DFT results

## intermetallic ZrTiPdAg (space group P4mm)
r²SCAN results
N_4d(E_F) of Zr in states/(eV·Zr atom): 0.39
N_3d(E_F) of Ti in states/(eV·Ti atom): 0.72
N_4d(E_F) of Pd in states/(eV·Pd atom): 0.085
N_4d(E_F) of Ag in states/(eV·Ag atom): 0.028

## Cs3Y(PO4)2 (space group P21), Zr on Y's site, site 2a at 0.16 0.15 0.66, in the growth that favours it most
r²SCAN with HSE06 band edges results
energy of defect formation with the Fermi level at the gap centre: -0.60 eV

## magnesium platinum oxide Mg2Pt3O8 (space group C2/m), Mg on the Pt site, 2a site (0, 0, 0), in equilibrium with the host's decomposition products
r²SCAN with HSE06 band edges results
energy of defect formation with the Fermi level at the gap centre: 0.32 eV

## yttrium scandium silicide YScSi (space group I4/mmm)
r²SCAN results
calculated band gap: 0.00 eV

## ScInSe2 (space group P63/mmc), on the lattice of ScInS2
HSE03 results
minimum optical phonon frequency ω_min at the Γ point (imaginary modes negative): 49.59 1/cm

## intermetallic SrAg3Au2 (space group P6/mmm)
r²SCAN results
formation enthalpy: -0.36 eV per atom

## tin carbide Sn5C3 (space group R3m)
PBEsol results
minimum optical phonon frequency ω_min at the Γ point (imaginary modes negative): 24.67 1/cm

## intermetallic AuGa (space group Pnma)
r²SCAN results
ε′(633 nm): -22
ε″(633 nm): 35